crystal; symmetry; functional; result
monoclinic Cd3 S1 Se1 Te1; Cm, #8; PBE; unit cell volume (Z = 2) 365.6 Å³
cubic Sc-Pt compound ScPt7; Fm-3m, #225; r2SCAN; "volume of the unit cell (32 atoms) 497.9 Å³; volume per atom 15.56 Å³"
orthorhombic Tm-Fe-Al compound TmFe5Al7; Imm2, #44; PBE; volume of the unit cell (Z = 2) 372.1 Å³
Hf2Nb2In; I4/mmm; rev-vdW-DF2; "cell volume (10 atoms) 203.0 Å³; volume per atom 20.30 Å³"
tetragonal Hf1 O4 Si1; P-42_1m, #113; PET-OMAD-S (machine-learned potential); unit cell volume (12 atoms) 120.0 Å³
orthorhombic KC3ON4H; Fdd2, #43; r2SCAN; "cell volume 1896 Å³; number of formula units Z 16"
orthorhombic barium zinc fluoride BaZnF4; Cmc2_1, #36; r²SCAN, at 300 K with vibrations; "volume of the unit cell 362.6 Å³; number of formula units Z 4"
W4C3; R-3m; HSE12+SOC; "unit cell volume (hexagonal axes, Z = 3) 235.6 Å³; volume per atom 11.22 Å³"
tetragonal lithium neptunium oxide Li4NpO5; I4/m, #87; SevenNet-0 (machine-learned potential); "unit cell volume 202.8 Å³; number of atoms in the cell 20"
monoclinic Ag3 I1 Te1; Pc, #7; r²SCAN+rVV10; "cell volume V 260.8 Å³; number of atoms in the cell 10; volume per atom 26.08 Å³"
Zr2PdCu2; I4/mmm; PBEsol; "volume of the unit cell (Z = 2) 160.4 Å³; volume per atom 16.04 Å³"
tetragonal Se1 Te1 Zn2; P-4m2, #115; PBEsol; "unit cell volume 100.5 Å³; number of formula units Z 1"
hexagonal As1 C2 Ti3; P6_3/mmc, #194; r2SCAN; "unit cell volume 146.3 Å³; number of atoms in the cell 12"
rhombohedral ordered Ge0.25Si0.75; R-3m, #166; r2SCAN; "cell volume (hexagonal axes, 24 atoms) 497.3 Å³; volume per atom 20.72 Å³"
tetragonal Y-Ti-Pt compound YTi3Pt; P4/nmm, #129; optB86b-vdW; unit cell volume (10 atoms) 191.4 Å³
hexagonal cesium tantalum phosphide Cs6TaP4; P6_3mc, #186; r²SCAN+rVV10; "cell volume V 874.9 Å³; number of atoms in the cell 22"
NZP-type RbHf2(PO4)3; -; r2SCAN; conventional cell volume (hexagonal axes, Z = 6) 1585 Å³
orthorhombic gallium aluminum antimonide Ga2AlSb3; Imm2, #44; rSCAN; conventional cell volume (Z = 2) 349.7 Å³
monoclinic lithium vanadium oxide LiV3O8; P2_1/m, #11; r2SCAN; "unit cell volume 269.3 Å³; number of formula units Z 2"
inverse perovskite Ba3PbO; -; r2SCAN; volume of the unit cell (5 atoms) 165.1 Å³
3R-ZrCl2; R3m, #160; HSEsol; "volume of the unit cell (hexagonal axes, Z = 3) 202.0 Å³; volume per atom 22.44 Å³"
tetragonal Sc-Au-Cd compound Sc2AuCd; P4/mmm, #123; PBEsol; "volume of the unit cell 79.85 Å³; number of atoms in the cell 4"
tetragonal Co-Pd compound CoPd3; P4/mmm, #123; PBEsol; cell volume V (Z = 1) 54.62 Å³
tetragonal Co-Ni-Cu compound Co5NiCu; I4mm, #107; EAM (force field); "unit cell volume 156.9 Å³; number of atoms in the cell 14"